compound	symmetry	case	method	result	experiment
cubic CuIn₂	Fm3̄m	-	PBEsol with the coupling to phonons	Sommerfeld coefficient 3.06 mJ/(mol K²)	-
cubic ScTaOs₂	Fm3̄m	-	DFT (r2SCAN)	crystal density 15.68 g/cc; E_coh 7.66 eV atom⁻¹; density of states at the Fermi level 0.09 per eV per atom	-
cubic rubidium telluride	Fm3̄m	constrained to the Rb₂Se lattice	GW (G0W0@PBE)	computed VBM–CBM gap 3.67 eV	unstrained Rb2Te (phase not stated): band gap 3.3 eV
Na2ThF6	P321	-	DFT (r2SCAN)	net magnetic moment μ 0.00 μ_B/atom	-